DFT results

Compound & Space group & System & Theory & Remark & Result & measured \\
\hline
rutile tin dioxide & - & lithium substitutional on tin & r2SCAN with HSE06 band edges & further charges may be stable & (2−/3−) CTL above the VBM 2.12 eV; (2−/3−) CTL below the CBM 0.72 eV & - \\
K4PoSe & P4/mmm & - & r2SCAN+rVV10 & - & average net Bader charge per K atom 0.77 e; average net Bader charge per Po atom -1.51 e; average net Bader charge per Se atom -1.57 e & - \\
Ga2Ca3Ge2 & Immm & - & r2SCAN & - & elastic stiffness C44 27.7 GPa; elastic stiffness C55 41.7 GPa; elastic stiffness C66 39.5 GPa & - \\
CrSr5N5 & C2/m & - & r2SCAN & - & ΔE_hull 2 meV atom⁻¹; E_coh 4.28 eV per atom; crystal density 3.96 g/cm³ & - \\
orthorhombic molybdenum monoboride & - & -0.5% isotropic strain within the (010) plane & LDA & - & N(E) within ~0.2 eV of EF 0.440 states/eV per atom; average band velocity magnitude at EF 6.065 10⁵ m/s; strain-induced change in total energy 1.020 meV atom⁻¹; average in-plane stress (tensile positive) -3.065 GPa & - \\
La4GeSbSe2 & P2/m & - & r2SCAN+rVV10 & - & density of states at the Fermi energy 0.29 per eV per atom & - \\
BiGaPt2Zr2 & I-42d & antimony substitutional on bismuth, at the chemical potential limit most favorable to the defect & r2SCAN with HSE06 band edges & - & charge-state 0 formation energy (EF at the VB maximum) -0.03 eV & - \\
Ca5(PO4)3F (calcium fluoride phosphate) & P6_3/m & - & PBE+D3 & - & enthalpy of formation -3.08 eV per atom & formation enthalpy -13744 kJ/mol for Ca10(PO4)6F2 (fluoroapatite, single crystal, 298 K) \\
Ga2Ir3B & Pmm2 & - & r2SCAN & - & plasma energy 5.34 eV; Fermi-surface rms average of vF 7.71 ×10⁵ m/s; resistivity–mean free path product (ρλ) 13.7 ×10⁻¹⁶ Ω m²; minimum plasma frequency 4.60 eV; largest principal value of ωp 5.79 eV; ρλ product along the best axis 11.6 ×10⁻¹⁶ Ω m² & - \\
Pd2Mg3Sr2 & C2/m & - & r2SCAN & - & elastic stiffness C44 27.8 GPa; elastic stiffness C55 20.0 GPa; elastic stiffness C66 24.9 GPa; elastic stiffness C15 3.2 GPa; elastic stiffness C25 1.8 GPa; elastic stiffness C35 4.4 GPa & - \\
ZnCaBa & P4/nmm & (110) slab, 8.1 Å thin film & r2SCAN & - & N(E) within ~0.2 eV of EF 1.005 states/eV per atom & - \\
C15 Ru2Th & - & - & r2SCAN & - & density of states at the Fermi level with spin-orbit coupling 1.09 per eV per atom & - \\
Sn3HfS6Se2 & C2/m & - & PBEsol & doubtful: the gap is so narrow that the bands may be inverted & harmonic average of the effective mass of holes over crystal directions 0.713 m₀ & - \\
Sc6Ag5Au & Cmmm & - & r2SCAN & - & Sc 3d PDOS per atom integrated over occupied states 1.8; normalized first moment of the occupied Sc 3d projected density of states about EF -1.87 eV; Ag 4d PDOS per atom integrated over occupied states 9.7; normalized first moment of the occupied Ag 4d projected density of states about EF -5.36 eV; Au 5d PDOS per atom integrated over occupied states 9.6; normalized first moment of the occupied Au 5d projected density of states about EF -5.23 eV & - \\
Hf2BaO5 & C2/m & potassium substitutional on barium, Wyckoff position 2a (0, 0, 0) & r2SCAN with HSE06 band edges & further charges may be stable & emission FWHM at 300 K for electron capture in charge state 0 0.67 eV & - \\
Pd2V & Immm & ε_biax = +2% in the (010) plane, all other strains zero & PET-MAD-S 1.6 (machine-learned potential) & - & strain-induced change in total energy 12.07 meV atom⁻¹; average in-plane stress (tensile positive) 6.582 GPa & - \\